DFT results

Ga3Al2N5 in I-4m2, at 2 GPa; r2SCAN meta-GGA; volume change -0.960 %
CaNi3Al2 in P6/mmm, at 2 GPa; r2SCAN meta-GGA; volume change -1.683 %